With DFT-r2SCAN, we obtain for Pt4 S3 Se1 in P-4m2, no. 115 an effective LO phonon energy ħω_LO of 14 meV.
With r²SCAN+rVV10 and r²SCAN, we obtain for Bi1 O1 P1 Sr4 in I4mm, no. 107 an effective LO phonon energy ħω_LO of 25 meV.